Simulation summary

r2SCAN+rVV10 run on Nd10OSe14 (space group I41/acd) finished: unit cell volume (200 atoms) = 5068 Å³
PBEsol run on CaZnCdSeO6 (space group R3) (remark: doubtful: the cells may differ in a second way, such as a distortion that only some of them made, so their differences needn't come from the stated change) finished: unit cell volume (hexagonal axes, Z = 3) = 346.9 Å³